DFT results

r²SCAN run on BaHf(BO3)2 (R-3), temperature: 300 finished: highest principal lattice thermal conductivity (LTC) at room temperature from an r2SCAN phonon BTE calculation = 2.46 W/mK, r2SCAN BTE phonon thermal conductivity κph in the direction of poorest heat conduction at room temperature = 1.29 W/mK, ratio of largest to smallest principal lattice thermal conductivity at room temperature from the phonon Boltzmann equation at the r²SCAN level = 1.90, mean κ_lat at room temperature with no phonon–isotope scattering (r2SCAN phonon BTE) = 2.10 W/mK, mean phonon Γ/ω (r2SCAN, 300 K) = 4.8 %, phonon mean free path at 50% cumulative lattice thermal conductivity at room temperature (BTE, r2SCAN) = 4.4 nm
r²SCAN run on Na3Y2Co9O18 (C2/m), temperature: 300 finished: highest principal lattice thermal conductivity (LTC) at room temperature from an r2SCAN phonon BTE calculation = 33.62 W/mK, mean κ_lat at room temperature with no phonon–isotope scattering (r2SCAN phonon BTE) = 23.47 W/mK, 4-phonon to total scattering rate ratio for heat-carrying modes (phonon BTE, r2SCAN, 300 K) = 5 %, phonon mean free path at 50% cumulative lattice thermal conductivity at room temperature (BTE, r2SCAN) = 31.4 nm
r²SCAN run on Cu4TiS4 (P-43m), temperature: 300 finished: highest principal lattice thermal conductivity (LTC) at room temperature from an r2SCAN phonon BTE calculation = 4.23 W/mK, mean κ_lat at room temperature with no phonon–isotope scattering (r2SCAN phonon BTE) = 4.26 W/mK, 4-phonon to total scattering rate ratio for heat-carrying modes (phonon BTE, r2SCAN, 300 K) = 21 %, phonon mean free path at 50% cumulative lattice thermal conductivity at room temperature (BTE, r2SCAN) = 76.0 nm, r2SCAN phonon thermal conductivity in the a direction at room temperature from Boltzmann transport theory = 4.23 W/mK, lattice thermal cond. κ_latt ∥ b (T = 300 K, r2SCAN, Boltzmann eq.) = 4.23 W/mK
r²SCAN run on MgGaO(BO3) (Pnma), temperature: 300 finished: highest principal lattice thermal conductivity (LTC) at room temperature from an r2SCAN phonon BTE calculation = 10.73 W/mK, mean κ_lat at room temperature with no phonon–isotope scattering (r2SCAN phonon BTE) = 8.20 W/mK, 4-phonon to total scattering rate ratio for heat-carrying modes (phonon BTE, r2SCAN, 300 K) = 5 %, phonon mean free path at 50% cumulative lattice thermal conductivity at room temperature (BTE, r2SCAN) = 35.1 nm